Computed values

When BaAgScSe3 (Cmcm, No. 63) is calculated with r2SCAN+rVV10, the electron m* (∥ a) is 0.45 m0, the effective mass of electrons along the crystallographic b axis is 1.6 m0 and the m_e* along c is 1.7 m0. When C20H24CuN2O4 (P-1, No. 2) is calculated with r2SCAN+rVV10, the electron effective mass along [110] is 7.2 m0.